Q: What does r2SCAN+rVV10 give for Rb4SmTm3Se8 (space group R-3m, no. 166)?
A: The in-plane (ab) hole effective mass is 0.50 m_e and the m_h* along c is 3.5 m_e.

Q: What does r2SCAN+rVV10 give for Li2MgSnSe4 (space group Pmn2_1, no. 31)?
A: The V/N is 25.4 Å3/atom.